Computed values

* KBOF2 (P21/c), Pr(K) center, 4e site (0.35, 0.72, 0.85): r2SCAN with HSE06 band edges (remark: further charges may be stable; 4f levels left out) transition level above valence band (+2/+1) 5.37 eV, transition level below conduction band (+2/+1) 2.74 eV, transition level above valence band (+1/0) 6.97 eV, transition level below conduction band (+1/0) 1.14 eV
* La2O2Te (I4/mmm), interstitial H: DD-RSH-CAM transition level above valence band (+1/-1) 1.27 eV, transition level below conduction band (+1/-1) 1.79 eV
* β-Ga2O3 (C2/m), Be on Ga's site next to Ti on Ga's site: HSE06 (remark: the host may rearrange around Be_Ga–Ti_Ga(+2)) transition level above valence band (+2/+1) 0.29 eV, transition level below conduction band (+2/+1) 3.89 eV
* SnSb2Te4 (R-3m), Sb vacancy: r2SCAN+rVV10 with HSE06 band edges transition level above valence band (0/-1) 0.00 eV, transition level below conduction band (0/-1) 0.46 eV, transition level above valence band (-1/-2) 0.00 eV, transition level below conduction band (-1/-2) 0.45 eV, transition level above valence band (-2/-3) 0.01 eV, transition level below conduction band (-2/-3) 0.45 eV
* Dy2O3 (Ia-3), interstitial Co: r2SCAN with HSE06 band edges (remark: 4f levels left out) transition level above valence band (+4/+3) 0.13 eV, transition level below conduction band (+4/+3) 5.35 eV, transition level above valence band (+3/+2) 1.22 eV, transition level below conduction band (+3/+2) 4.26 eV, transition level above valence band (+2/+1) 2.79 eV, transition level below conduction band (+2/+1) 2.70 eV
* MgBeS2 (I-42d), Li(Be) center: r2SCAN with HSE06 band edges (remark: further charges may be stable) transition level above valence band (0/-1) 1.04 eV, transition level below conduction band (0/-1) 3.14 eV
* chalcopyrite silver aluminum sulfide (I-42d), Al(S) center: r2SCAN with HSE06 band edges (remark: further charges may be stable) transition level above valence band (+3/+2) 0.80 eV, transition level below conduction band (+3/+2) 2.35 eV, transition level above valence band (+2/+1) 0.83 eV, transition level below conduction band (+2/+1) 2.33 eV, transition level above valence band (+1/0) 1.79 eV, transition level below conduction band (+1/0) 1.36 eV
* Cu2HgIn2S5 (Cm), In vacancy, site 2a at 0.79 0 0.81: r2SCAN with HSE06 band edges (remark: further charges may be stable) transition level above valence band (-2/-3) 0.50 eV, transition level below conduction band (-2/-3) 0.24 eV
* erbium pyrogermanate (Er2Ge2O7), O(i) center: r2SCAN with HSE06 band edges (remark: further charges may be stable; 4f levels left out) transition level above valence band (+2/+1) 0.55 eV, transition level below conduction band (+2/+1) 5.23 eV, transition level above valence band (+1/0) 1.04 eV, transition level below conduction band (+1/0) 4.73 eV
* amorphous Zr2Al2O7, Ti on Zr's site, mean over sites: HSE06 (remark: this method failed its lab check; a learned potential made the glass; the carrier often lies away from the defect) transition level above valence band (+1/0) 0.81 eV, transition level below conduction band (+1/0) 4.47 eV, transition level above valence band (-1/-2) 4.87 eV, transition level below conduction band (-1/-2) 0.40 eV
* cadmium sulfide (P63mc), Ag(Cd) center, Wyck. 2b, frac. coords. 1/3 2/3 0.83: r2SCAN+rVV10 with HSE06 band edges (remark: further charges may be stable) transition level above valence band (0/-1) 0.96 eV, transition level below conduction band (0/-1) 1.21 eV
* delafossite copper gallium oxide, O(i) center: HSE06 transition level above valence band (+1/0) 0.76 eV, transition level below conduction band (+1/0) 1.69 eV, transition level above valence band (0/-1) 1.73 eV, transition level below conduction band (0/-1) 0.72 eV, transition level above valence band (-1/-2) 2.34 eV, transition level below conduction band (-1/-2) 0.11 eV
* β-zinc oxalate, S(O) center, 4e site (0.2, 0.2, 0.82): r2SCAN with HSE06 band edges (remark: further charges may be stable) transition level above valence band (+1/0) 0.97 eV, transition level below conduction band (+1/0) 4.21 eV
* norsethite barium magnesium carbonate (R-3c), Ba(i) center: r2SCAN with HSE06 band edges (remark: further charges may be stable) transition level above valence band (+2/+1) 4.07 eV, transition level below conduction band (+2/+1) 2.21 eV
* Si2N2O (Cmc21), F on O's site next to O on N's site: HSE06 transition level above valence band (+2/0) 2.59 eV, transition level below conduction band (+2/0) 4.02 eV, transition level above valence band (0/-2) 5.35 eV, transition level below conduction band (0/-2) 1.26 eV
* Sc2SeS2 (Immm), Se(i) center: HSE06 (remark: further charges may be stable) transition level above valence band (+4/+3) 0.12 eV, transition level below conduction band (+4/+3) 2.01 eV, transition level above valence band (+3/+2) 0.24 eV, transition level below conduction band (+3/+2) 1.89 eV, transition level above valence band (+2/0) 0.28 eV, transition level below conduction band (+2/0) 1.85 eV
* monoclinic Ba2BiSbO6, Sn(Bi) center: r2SCAN with HSE06 band edges transition level above valence band (+1/-1) 2.21 eV, transition level below conduction band (+1/-1) 0.60 eV
* Ca3AlP3 (Pnma), H(i) center: r2SCAN with HSE06 band edges transition level above valence band (+1/-1) 1.13 eV, transition level below conduction band (+1/-1) 0.43 eV
* CoBO3 (R-3c), Ge(B) center: HSE06 transition level above valence band (+1/0) 0.86 eV, transition level below conduction band (+1/0) 2.40 eV
* diamond cubic silicon (Fd-3m), Mn(i) center: HSE06 transition level above valence band (+2/+1) 0.41 eV, transition level below conduction band (+2/+1) 0.74 eV, transition level above valence band (+1/0) 0.96 eV, transition level below conduction band (+1/0) 0.18 eV [experiment: Si (Fd-3m): defect level above the valence band = 0.25 eV (for Mn, double donor +/++, interstitial), defect level above the valence band = 0.24 eV (for Mn, double donor, +/++, interstitial, ionization enthalpy), defect level above the valence band = 0.75 eV (for Mn, donor (0/+), interstitial), defect level below the conduction band = 0.42 eV (for Mn, donor 0/+, interstitial)]
* Li4WO5 (P-1), Cl on O's site, site 2i at 0.28 0.01 0.25: r2SCAN with HSE06 band edges (remark: further charges may be stable) transition level above valence band (+1/0) 3.91 eV, transition level below conduction band (+1/0) 1.15 eV
* InGaZnO glass (atomic ratio In:Ga:Zn:O = 14.3:14.3:14.3:57.1), W substituting for In, ⟨…⟩ over sites: r²SCAN (remark: the same calculation in HSE06 failed its lab check; a learned potential made the glass; only 2 of 6 sites gave a value) transition level above valence band (+2/+1) 1.89 eV, transition level above valence band (+3/+1) 1.93 eV
* ordered Ga0.5Al0.5N (Pmc21), Al(i) center: HSE06 transition level above valence band (+1/0) 4.32 eV, transition level below conduction band (+1/0) 0.06 eV
* magnesium orthosilicate (P-3m1), Si(Mg) center, 3f position, fractional coordinates 0.5, 0, 0.5: DD-RSH-CAM (remark: further charges may be stable) transition level above valence band (+2/0) 7.10 eV, transition level below conduction band (+2/0) 2.01 eV
* yttrium molybdate (Pba2), Y(i) center: r2SCAN with HSE06 band edges (remark: further charges may be stable) transition level above valence band (+3/+2) 2.34 eV, transition level below conduction band (+3/+2) 2.69 eV
* monoclinic zirconia, (Ca(Zr)–Si(Zr)) defect complex: r²SCAN (remark: some electrons of Ca_Zr–Si_Zr(-3) may be the host's own) transition level above valence band (-2/-3) 4.38 eV
* osmium sesquisilicide (Pbcn), B(Si) center, Wyckoff position 8d at (0.18, 0.06, 0.59): r2SCAN with HSE06 band edges transition level above valence band (0/-1) 0.00 eV, transition level below conduction band (0/-1) 1.42 eV
* 2H-molybdenum disulfide (P63/mmc), (V(Mo)–V(S)) defect complex: r²SCAN (remark: a lower state of v_Mo–v_S(-1) may be missing) transition level above valence band (0/-1) 0.15 eV, transition level above valence band (-1/-2) 0.56 eV
* praseodymium oxytelluride (I4/mmm), Pr(i) center: HSE06 (remark: further charges may be stable; 4f levels left out) transition level above valence band (+3/+2) 1.15 eV, transition level below conduction band (+3/+2) 1.21 eV, transition level above valence band (+2/+1) 1.27 eV, transition level below conduction band (+2/+1) 1.10 eV, transition level above valence band (+1/-1) 2.00 eV, transition level below conduction band (+1/-1) 0.36 eV
* orthorhombic SiP (Cmc21), O on P's site, site 4a at 0 0.11 0.35: HSE06 transition level above valence band (+1/0) 0.79 eV, transition level below conduction band (+1/0) 1.08 eV, transition level above valence band (0/-1) 0.84 eV, transition level below conduction band (0/-1) 1.04 eV
* amorphous ZrSiO4, C on Si's site, mean over sites: HSE06 (remark: this method failed its lab check; a learned potential made the glass; the carrier often lies away from the defect) transition level above valence band (+1/0) 0.91 eV, transition level below conduction band (+1/0) 4.65 eV, transition level above valence band (0/-1) 5.09 eV, transition level below conduction band (0/-1) 0.47 eV, transition level above valence band (-1/-2) 3.90 eV, transition level below conduction band (-1/-2) 1.66 eV
* Al25Hf12.5O62.5 glass (at.%), Y(Hf) center, mean value for the sites sampled: r²SCAN (remark: the same calculation in HSE06 failed its lab check; a learned potential made the glass) transition level above valence band (0/-1) 0.29 eV